Computed values

We ran r2SCAN+rVV10 on RbHg₅Cl₁₁ (space group C2/m, #12) and found that its average Bader charge of Rb is 0.88 e, its average Bader charge of Hg is 0.90 e and its average Bader charge of Cl is -0.49 e.
When ScAlN₂ (space group Pca2₁, #29) is calculated with PBE0, the calculated electronic band gap is 3.62 eV.
When rocksalt CaSe is calculated with vdW-DF3-opt2, the G_iso is 35.8 GPa, the E_iso is 87.4 GPa, the isotropic Poisson ratio ν is 0.221, the C11 is 121 GPa, the C12 is 17.6 GPa and the C13 is 17.6 GPa.
When Sr₄SnGeO₈ (space group C2/m, #12) is calculated with LDA (remark: doubtful: it includes the strain energy of another functional's geometry), the formation enthalpy is -2.83 eV per atom.
When Mn3Pd2Au3 (space group P-62m) is calculated with r2SCAN, the resistivity–mean free path product along the worst axis is 21.1 ×10⁻¹⁶ Ω m².
When Ba2CoPtN (space group P4/mmm) is calculated with r2SCAN, the average interband ε₂ between 800 and 2500 nm is 12.
When Sc4In3Al (space group P4/mmm) is calculated with r2SCAN, the n(Al 3p) per atom summed over filled states is 2.5 and the Al 3p-band center vs. E_F (occupied states) is -2.43 eV.
When K₂Ag₂NiCl₆ (space group C2/m, #12) is calculated with r2SCAN+U+rVV10, the density of states effective mass for electrons is 6.1 m_0, the CB effective density of states at 300 K is 3.7e+20 per cm³, the energy offset of the next same-spin conduction band is 0.02 eV, the energy offset to the CBM of the other spin channel is 0.82 eV, the valence-band hole effective mass is 3.5 m_0 and the density-of-states mass m_d* for holes is 6.0 m_0.
When C₆H₁₃Cl₃CoN₂ (space group P2₁, #4) is calculated with r2SCAN+rVV10, the average Bader charge of N is -1.07 e, the average Bader charge of H is 0.11 e, the average Bader charge of Co is 1.16 e, the average Bader charge of C is 0.26 e and the average Bader charge of Cl is -0.69 e.
When MnGeS₄ (space group C2/m, #12) is calculated with r2SCAN+rVV10, the energy above the ground-state hull is 58 meV atom⁻¹, the E_coh per atom is 3.85 eV per atom and the crystal density is 3.71 g/cm³.
When K₃HF₂ (space group P3̄m1, #164) is calculated with PET-MAD-S 1.6 (machine-learned potential), the wavenumber of the lowest-lying optical phonon at the Brillouin zone centre (negative if imaginary) is 88.13 cm^-1.
When a missing Y atom (V_Y) in CaY₂ZrO₆ (space group R3, #146) (3a site (0, 0, 0.72), most favorable growth conditions for the defect) is calculated with r2SCAN with HSE06 band edges, the defect formation energy E^f for a mid-gap Fermi level is 1.12 eV.
We ran r2SCAN+rVV10 shifted to the HSE06 gap on FrLiCdS2 (space group I-4m2) and found that its n_⊥c (λ = 589 nm) is 2.23 and its real part of the refractive index for E ∥ c at 589 nm is 2.18.
When the (112̄2) surface of Ti₁₀Sn₃Sb₃ (space group P6̄2m, #189) is calculated with r2SCAN, the surface energy σ is 1.30 J/m2.
We ran r2SCAN on La2RhB10 (space group Pbam) and found that its average Bader volume per La atom is 18.9 Å3, its average Bader volume per Rh atom is 15.9 Å3 and its average Bader volume per B atom is 8.7 Å3.
We ran r2SCAN on the 119Sn nuclear gamma resonance (NGR) spectrum of Ba₂Ga₂Sn (space group C2/m, #12) and found that its Sn Mössbauer shift δ (w.r.t. CaSnO₃ or SnO₂) is 1.91 mm/s, its Sn quadrupole splitting is 1.06 mm/s and its EFG tensor eigenvalue V_zz for Sn is -12.7 ×10²¹ V/m².
We ran HSE06 on Mg3InGaO6 (space group R3m) and found that its high-frequency dielectric constant is 3.19, its real part of the refractive index is 1.79, its birefringence Δn is 0.052, its sub-gap reflectivity R is 0.079 and its electronic dipole polarizability is 13.0 Å³ per formula unit.
We ran r2SCAN on Li2BiIO6 (space group R-3) and found that its EFG tensor eigenvalue V_zz for Li is 0.162 ×10²¹ V/m², its asymmetry parameter η of the Li EFG tensor is 0.00, its modulus of the lithium nuclear quadrupole coupling e²Qq/h is 0.156 MHz, its position of the highest-frequency peak in the lithium NQR spectrum is 0.078 MHz, its EFG tensor eigenvalue V_zz for Bi is -16.9 ×10²¹ V/m² and its asymmetry parameter η of the Bi EFG tensor is 0.00.
When Sr₂RuAlO₆ (space group Fm3̄m, #225) is calculated with PBEsol+SOC (remark: not the ground state), the density of electronic states g(E) within roughly 0.2 eV on either side of the Fermi level is 0.316 states/eV per atom, the largest atomic spin magnetic moment is 1.542 μ_B and the maximum absolute site-resolved orbital moment m_orb is 0.031 μ_B.
We ran r2SCAN on Cs₂PoCl₂Br₄ (space group I4/mmm, #139) and found that its conduction-band effective mass is 0.53 m_0.
When LiCuO₂ (space group C2/m, #12) is calculated with r2SCAN, the modulus of the copper nuclear quadrupole coupling e²Qq/h is 75.3 MHz, the position of the highest-frequency peak in the copper NQR spectrum is 37.8 MHz, the EFG tensor eigenvalue V_zz for O is -11.4 ×10²¹ V/m², the asymmetry parameter η of the O EFG tensor is 0.08, the modulus of the oxygen nuclear quadrupole coupling e²Qq/h is 7.08 MHz and the position of the highest-frequency peak in the oxygen NQR spectrum is 2.12 MHz.
When C₉H₉FN₂O (space group P1̄, #2) is calculated with r2SCAN+rVV10 shifted to the HSE06 gap, the refractive index (589 nm, 49° from c) is 1.51, the n (λ = 589 nm, E at 13° to a) is 1.83 and the refractive index at 589 nm in a direction 40° from the b axis is 2.25.
When the (10-2) surface of alpha-CaAlF5 (space group C2/c) (ending in F over CaAlF3, from the bulk band edges) is calculated with HSE06, the surface IP is 9.70 eV.
We ran r2SCAN+rVV10 with HSE06 band edges on a substitutional F impurity at the Se site (F_Se) in BaYCuSe₃ (space group Cmcm, #63) (on the 8f position with (x, y, z) = (0, 0.36, 0.56)) and found that its (+/0) charge transition level above the VBM is 1.74 eV and its (+/0) charge transition level below the CBM is 0.04 eV.
We ran r2SCAN+rVV10 on La2MgCoSb (space group P4/mmm) and found that its N(E_F) is 0.42 per eV per atom.
When SrCa₂MgAg₄ (space group R3̄m, #166) is calculated with r2SCAN, the n(Ag 4d) per atom summed over filled states is 9.9 and the Ag 4d-band center vs. E_F (occupied states) is -5.05 eV.
We ran r2SCAN+rVV10 with HSE06 band edges on the Cd self-interstitial (Cdᵢ) in HgCd₂Se₃ (space group Cc, #9) (in the growth regime where the defect forms most readily) (remark: further charges may be stable) and found that its defect formation energy ΔH_D,q (q = +2, E_F = E_V) is -0.24 eV, its defect formation energy ΔH_D,q (q = +1, E_F = E_V) is 0.67 eV and its defect formation energy ΔH_D,q (q = 0, E_F = E_V) is 1.60 eV.
We ran r2SCAN+rVV10 on a cubic Co₂MnSi (111)/MAX-phase Zr₂InN (0001) stack and found that its interface separation energy is 4.46 J/m2, its smallest cross-interface atomic separation is 2.38 Å and its contact potential difference is -0.94 eV.
We ran r2SCAN on CoCrTeO₆ (space group P3̄1c, #163) and found that its Curie transition temperature is 299 K, its T_ord (mean field) is 398 K and its bandwidth of spin-wave excitations is 125 meV.
When AmO₂(H₂AsO₄)₂·H₂O (space group C2/c, #15) is calculated with r2SCAN+rVV10, the n(As 4s) per atom summed over filled states is 0.6, the centre of gravity of the occupied As 4s states with respect to the top of the valence band is -8.76 eV, the n(As 4p) per atom summed over filled states is 1.2, the centre of gravity of the occupied As 4p states with respect to the top of the valence band is -4.71 eV, the n(O 2p) per atom summed over filled states is 4.8 and the centre of gravity of the occupied O 2p states with respect to the top of the valence band is -2.57 eV.
When Ta₆Mo₅Sb (space group Immm, #71) is calculated with r2SCAN, the d_NN(Ta–Mo) is 2.75 Å and the d_NN(Ta–Sb) is 2.88 Å.
When InBiSe (space group P2₁/m, #11) is calculated with LDA (remark: doubtful: it includes the strain energy of another functional's geometry), the formation enthalpy is -0.23 eV per atom.